Simulation summary

formula	space group	functional	remark	result
Ag2CuNi9	C2/m	MACE-MPA-0 (machine-learned potential)	-	volume of the unit cell (Z = 2) 293.2 Å³
TiNiCoAl	F-43m	hybrid DFT (HSE06)	doubtful: a missing or small moment may come from starting with too little spin, or none	unit-cell volume (16 atoms) 194.8 Å³
Mo9Ti2Zr5Si2	P3m1	DFT (PBE)	-	volume of the conventional unit cell 317.2 Å³; number of formula units Z 1
OsFe	P4/nmm	DFT (r2SCAN)	-	cell volume V 52.24 Å³; number of atoms in the cell 4